Simulation summary

CaCo2Ge2 (I4/mmm) by DFT-HSE06 -> cell volume 158.6 Å³, number of formula units Z 2
NiRh3Cd2 (R-3m) by DFT-r2SCAN -> cell volume (hexagonal axes) 279.0 Å³, number of formula units Z 3
orthorhombic KCNS by DFT-r2SCAN -> cell volume 334.1 Å³, number of formula units Z 4
RbCoCrF6 (C2/m) by r2SCAN+U -> cell volume (Z = 4) 546.1 Å³